Computed values

r2SCAN+D3(BJ) predicts that Ag2GeO3 (P212121) has a unit-cell volume (Z = 4) of 338.4 Å³.
HSE06 predicts that WCo3 (Pm-3n, cubic) has a unit-cell volume of 96.14 Å³ and a number of atoms in the cell of 8.
r2SCAN+U+rVV10 predicts that Cs3BaMn2Br9 (P-3m1) has a unit-cell volume of 535.6 Å³ and a number of formula units Z of 1.
r2SCAN+rVV10 predicts that La3AuO (Pnma, orthorhombic) has a unit-cell volume of 502.0 Å³ and a number of atoms in the cell of 20.
PBE gives In3AlNSb3 (Pmm2, orthorhombic) a unit-cell volume of 230.2 Å³ and a number of formula units Z of 1.
PBEsol gives Mo2RuRh3Si2 (I4mm) a unit-cell volume (Z = 2) of 213.3 Å³ and a volume per atom of 13.33 Å³.
r2SCAN+SOC gives Ti4ZnC2P (P-6m2, hexagonal) a unit-cell volume of 105.4 Å³ and a number of formula units Z of 1.
vdW-DF-C09 predicts that Pt3Zn2Al (Cmmm) has a unit-cell volume (12 atoms) of 169.8 Å³.
r2SCAN gives Rb6CdO4 (P63mc) a unit-cell volume of 494.3 Å³ and a number of atoms in the cell of 22.
PBE gives half-Heusler YAuSn (F-43m) a unit-cell volume (12 atoms) of 306.4 Å³ and a volume per atom of 25.53 Å³.
PBEsol gives Al2PAs (R3m, rhombohedral) a unit-cell volume (hexagonal axes) of 260.5 Å³ and a number of atoms in the cell of 12.
PBEsol gives Ti2PtCuIn2 (P-6m2, hexagonal) a unit-cell volume of 99.85 Å³ and a number of atoms in the cell of 6.
r2SCAN+U predicts that Rb2CuMnF6 (I4/mmm) has a unit-cell volume of 294.6 Å³, a number of formula units Z of 2 and a volume per atom of 14.73 Å³.
PBE predicts that body-centered cubic silver has a unit-cell volume of 36.32 Å³ and a number of atoms in the cell of 2.
r2SCAN+rVV10 predicts that KLiBe2F6 (I41/a, tetragonal) has a unit-cell volume of 2046 Å³ and a number of atoms in the cell of 160.
r2SCAN predicts that Ti5Os2O2 (P4/mmm, tetragonal) has a unit-cell volume (Z = 2) of 228.8 Å³.
HISS predicts that Ga4AlN2P3 (R3m, rhombohedral) has a unit-cell volume (hexagonal axes) of 486.7 Å³, a number of atoms in the cell of 30 and a volume per atom of 16.22 Å³.
EAM (force field) gives Zr2AgAl2 (P4/mbm, tetragonal) (remark: doubtful: it relaxed to a cell whose proportions differ from the given one's by over 8%) a unit-cell volume of 199.3 Å³ and a number of atoms in the cell of 10.
r2SCAN gives Na2CdSn (P63/mmc) a unit-cell volume (Z = 2) of 216.7 Å³ and a volume per atom of 27.08 Å³.
r2SCAN predicts that CaSiS3 (Pm-3m, cubic) has a unit-cell volume (5 atoms) of 97.00 Å³ and a volume per atom of 19.40 Å³.
MACE-MPA-0 (machine-learned potential) predicts that Ti2HgN2 (P4mm, tetragonal) has a unit-cell volume of 85.68 Å³ and a number of formula units Z of 1.
PBEsol gives Ba3N (P63/mcm, hexagonal) a unit-cell volume of 339.1 Å³ and a number of atoms in the cell of 8.
LDA predicts that Sr2HfLaO6 (Fm-3m, cubic) has a unit-cell volume (40 atoms) of 623.9 Å³.
SevenNet-l3i5 (machine-learned potential) predicts that SnSi3 (Pmma, orthorhombic) has a unit-cell volume of 189.1 Å³, a number of formula units Z of 2 and a volume per atom of 23.64 Å³.